CoNi6Ru5 in Immm, No. 71 by PBEsol+DMFT => electronic specific heat coefficient 56.98 mJ/(mol K²)
A15 V3Si by PBEsol+DMFT => electronic specific heat coefficient 25.180 mJ/(mol K²); vs expt.: Sommerfeld coefficient 58 mJ/(mol K²) (A15, non-transforming cubic sample, normal state in 18-19 T field, low-temperature specific heat)
Sc4RhIn in P4/mmm by PBEsol+DMFT => electronic specific heat coefficient 28.548 mJ/(mol K²)
AgCo in R-3m, No. 166, at 4 GPa by PBEsol+DMFT => electronic specific heat coefficient 79.90 mJ/(mol K²)
NiBiO3 in R3c, No. 161 by PBEsol+DMFT => electronic specific heat coefficient 12.485 mJ/(mol K²)
V3GaC in Cmcm by PBEsol+DMFT => electronic specific heat coefficient 9.165 mJ/(mol K²)
CuCoTi in Cmcm, No. 63 by PBEsol+DMFT => electronic specific heat coefficient 3.780 mJ/(mol K²)
Ir4NiSi2 in R-3m, +4.5% biaxial strain in the (0001) plane, other dimensions held by PBEsol+DMFT => electronic specific heat coefficient 12.523 mJ/(mol K²)
SnNiPd in P4/nmm, No. 129 by PBEsol+DMFT => electronic specific heat coefficient 2.091 mJ/(mol K²)
AlRuTa in I4mm, No. 107 by PBEsol+DMFT => electronic specific heat coefficient 2.937 mJ/(mol K²)
AlB2-type NbB2 in P6/mmm, +2.4% shear strain between [11-20] and [0001] by PBEsol+DMFT => electronic specific heat coefficient 2.565 mJ/(mol K²); vs expt.: unstrained NbB2 (P6/mmm): Sommerfeld coefficient 2.331 mJ/(mol K²)
NiRh2S4 in Fd-3m by PBEsol+DMFT => electronic specific heat coefficient 11.620 mJ/(mol K²)
Mo2Ti2HfN5 in R3m, No. 160 by PBEsol+DMFT => electronic specific heat coefficient 12.27 mJ/(mol K²)
FeNi5B4 in C2/m by PBEsol+DMFT => electronic specific heat coefficient 37.95 mJ/(mol K²)
Co2MgB2 (100) in I4/mmm, No. 139, film thickness 3.4 Å by PBEsol+DMFT => electronic specific heat coefficient 9.870 mJ/(mol K²)
NiCoP in P4/nmm, No. 129 by PBEsol+DMFT => electronic specific heat coefficient 1.491 mJ/(mol K²)
Nb2WMo6 in C2/m, (001) surface, 9.8 Å film by PBEsol+DMFT => electronic specific heat coefficient 18.864 mJ/(mol K²)
Cu5Rh in P2/m, No. 10 by PBEsol+DMFT => electronic specific heat coefficient 10.386 mJ/(mol K²)
Rh3Si2 in C2/m, No. 12 by PBEsol+DMFT => electronic specific heat coefficient 2.990 mJ/(mol K²)
V2Sn2STe7 in P3m1, No. 156 by PBEsol+DMFT => electronic specific heat coefficient 44.72 mJ/(mol K²)
Ni6VGe6 in P6/mmm, No. 191, keeping the HfNi6Ge6 lattice by PBEsol+DMFT => electronic specific heat coefficient 55.25 mJ/(mol K²)
Co2AlSi2 in P-3m1, +1% biaxial strain in the (0001) plane by PBEsol+DMFT => electronic specific heat coefficient 4.190 mJ/(mol K²)
Co5Fe3Mn2 in P4/mmm, No. 123, at 12 GPa by PBEsol+DMFT => electronic specific heat coefficient 78.43 mJ/(mol K²)
Ti4N2AsSb in P-6m2, No. 187 by PBEsol+DMFT => electronic specific heat coefficient 12.824 mJ/(mol K²)